Computed values

formula	symmetry	method	result
rhombohedral SbGaF6	R-3	PBEsol	conventional cell volume (hexagonal axes) 351.8 Å³; number of formula units Z 3
orthorhombic In6P5As	C222	PBEsol	cell volume 619.9 Å³; number of formula units Z 2